SrNiIrGe2 (I-4m2) by DFT-r2SCAN -> plasma frequency ω$_{p}$ 4.07 eV, r.m.s. Fermi speed 5.25 ×10⁵ m/s, ρλ 16.5 ×10⁻¹⁶ Ω m², lowest Drude plasma frequency 4.05 eV, largest intraband plasma frequency 4.10 eV, ρλ product along the best axis 15.9 ×10⁻¹⁶ Ω m²
Ni$_{0.125}$Mg$_{0.875}$WO$_{4}$ (P2/c), disordered solid solution by DFT-HSE06 -> theoretical electronic band gap 4.62 eV
Cu2Al2Se3Te (C2) by DFT-PBEsol (remark: doubtful) -> static dielectric constant ε$_{0}$ 10.8
Fe$_{7}$Ga$_{3}$ (P$\bar{1}$), Cd$_\text{Ga}$ (next to 12 Fe), 1 in 9 by DFT-PBEsol -> cell parameter a 3.676 Å, b 5.117 Å, lattice parameter c 6.797 Å, mean dopant-site bond length (CN = 12) 2.612 Å, relative change in volume per atom 1.567 %
MgRh$_{2}$Ta (Fm$\bar{3}$m) by SG4 -> wavenumber of the lowest-lying optical phonon at the Brillouin zone centre (negative if imaginary) 158.6 1/cm
BiCoSe (P2$_{1}$3) by DFT-r2SCAN -> hull distance 115 meV/atom, crystal binding energy relative to isolated atoms 3.30 eV atom⁻¹, ρ$_{calc}$ 9.99 g/cm^3, SOC-corrected formation energy -0.094 eV atom⁻¹
Be$_{2}$ReTa$_{2}$ (P4/mbm) by DFT-r2SCAN -> CIE 1976 lightness 78, colour parameter a* 0.00, b* value 2, CIE 1976 a,b chroma 2
In$_{3}$Mg (Pm$\bar{3}$m), V$_\text{Mg}^{×}$, Mg-rich by DFT-r2SCAN -> ΔE$_{f}$ without atomic relaxation 0.32 eV
Hf5Au3 (P4/mmm) by DFT-r2SCAN -> DOS within ~0.2 eV of E$_{F}$ 0.634 states/eV per atom
CuSScSe$_{2}$Sr (Cmcm), V$_\text{Sc}$, in the growth that favours it most by r2SCAN with HSE06 band edges -> formation energy in the -3 charge state with the Fermi level at the valence band maximum 3.54 eV
Fm$\bar{3}$m BaSe(100) on a P$\bar{3}$m1 BaMg$_{2}$Sb$_{2}$(10$\bar{1}$1) substrate, fit 2 by r2SCAN+rVV10 with HSE06 band edges -> valence-band offset (BaSe minus BaMg$_{2}$Sb$_{2}$) -1.56 eV, conduction-band offset (BaSe minus BaMg$_{2}$Sb$_{2}$) -0.0616 eV
AlB$_{4}$Mo (Immm) by PET-OMat-S (machine-learned potential) -> wavenumber of the lowest-lying optical phonon at the Brillouin zone centre (negative if imaginary) 168.2 1/cm
Mg4MnRh5 (P4/mmm) by DFT-r2SCAN -> elastic constant C$_{11}$ 202 GPa, elastic constant C$_{12}$ 103 GPa, elastic constant C$_{13}$ 101 GPa, elastic constant C$_{33}$ 202 GPa, elastic constant C$_{44}$ 86.0 GPa, elastic constant C$_{66}$ 85.8 GPa
IrTe$_{2}$Y$_{6}$ (P$\bar{6}$2m) by r2SCAN+rVV10 -> total spin moment (SOC included) 0.50 μB per formula unit
CaCu3Mn2Ru2O12 (C2/m) by DFT-HSE06 -> largest unsigned sphere-projected magnetic moment among manganese sites 3.32 μ_B, largest unsigned sphere-projected magnetic moment among ruthenium sites 1.44 μ_B, largest unsigned sphere-projected magnetic moment among copper sites 0.70 μ_B
Fm-3m Ag(100) on P-43n Ag3PO4(110) by r2SCAN+rVV10 (remark: this method failed a lab check: work of separation) -> ideal work of separation (W$_{sep}$) 1.46 J m-2
Ac$_{3}$CeCs$_{3}$S$_{8}$ (R$\bar{3}$m) by r2SCAN+rVV10 -> electric field gradient V$_{zz}$ at Ac 21.5 ×10²¹ V/m², actinium electric field gradient (EFG) asymmetry parameter 0.24
TlCu4S3 (P4/mmm) by DFT-r2SCAN -> ρ$_{calc}$ 6.58 g/cm^3, energy relative to competing phases 6 meV/atom, crystal binding energy relative to isolated atoms 3.62 eV atom⁻¹, N(E$_{F}$) 0.45 per eV per atom
BaHf2O5 (C2/m), interstitial H, in the growth that favours it most by r2SCAN with HSE06 band edges -> midgap formation energy 0.46 eV
AuCl$_{4}$K (P2$_{1}$/c), Ge$_\text{Au}$ (site 1 of 2), 1 in 4 by DFT-r2SCAN -> total spin magnetic moment of the cell 1 μ_B, max. atomic spin moment m$_{s}$ 0.437 μ_B
Pr2Ni2In (P4/mbm) by DFT-r2SCAN -> per-atom electron population of the occupied In(5p) states 2.2, centre of gravity of the occupied In 5p states with respect to the Fermi energy -1.98 eV
Ca$_{5}$Ni$_{2}$Sr$_{2}$ (Cmce) by DFT-r2SCAN -> V/N 35.3 Å3/atom
AsBaK (F$\bar{4}$3m) by DFT-r2SCAN -> V/N 39.6 Å3/atom
B$_{2}$H$_{8}$Mg (F222) by DFT-r2SCAN -> E$_{f}$ -0.25 eV atom⁻¹
Sc2MgGaC (P4/mmm) by DFT-r2SCAN -> unscreened Drude plasma energy 4.12 eV, energy of the lowest plasmon mode 13.31 eV, solar absorptance at zero transmittance 50 %, visible light transmittance of a 10 nm film 37 %, width of the hyperbolic frequency range 0.00 eV, average interband contribution to Im(ε) in the 800–2500 nm range 18
AuBaP (P6$_{3}$/mmc) by r2SCAN+rVV10 -> small-sphere absorption in water over the 400–700 nm range 13 μm²/μm³, small-sphere absorption in water over the 700–1350 nm range 3.0 μm²/μm³
NaBa2Nb5O15 (P4bm) by DFT-r2SCAN -> band gap pressure coefficient -3.8 meV/GPa, theoretical dE_g/d ln V 0.50 eV, hydrostatic bulk modulus 132 GPa
ScRu3B4 (Cmcm) by DFT-r2SCAN -> elastic constant C$_{11}$ 506 GPa, elastic constant C$_{12}$ 167 GPa, elastic constant C$_{13}$ 124 GPa, elastic constant C$_{22}$ 510 GPa, elastic constant C$_{23}$ 175 GPa, elastic constant C$_{33}$ 521 GPa
Rb3Bi(AsO4)2 (P-3m1) by DFT-r2SCAN -> electron effective mass m$_{n}$* (density of states) 0.61 m0, effective density of states for electrons at T = 300 K 1.2e+19 cm^-3, energy offset of the second conduction band from the first 1.50 eV, hole mass 1.4 m0, hole DOS effective mass 2.1 m0, valence band effective density of states N$_{v}$ at 300 K 7.7e+19 cm^-3
Ba$_{3}$Co$_{4}$O$_{12}$Sr (Pmm2) by r2SCAN+U (remark: has imaginary modes) -> most negative vibrational frequency of the lattice -198 1/cm, upper limit of the phonon spectrum 688 1/cm, zone-center wavenumber ν$_{LO}$ of the highest longitudinal mode 678 1/cm
Co$_{3}$H$_{8}$N$_{22}$ (P2$_{1}$/c) by DFT-r2SCAN -> effective mass of holes in the b direction 6.7 m0, hole effective mass at 7 degrees from the direction perpendicular to the ab plane 18 m0, m* of holes at 7° from the a-axis 42 m0
Cs$_{2}$S$_{9}$Sc$_{6}$ (P$\bar{3}$1m) by r2SCAN+rVV10 -> magnetization M 0.00 μ_B/atom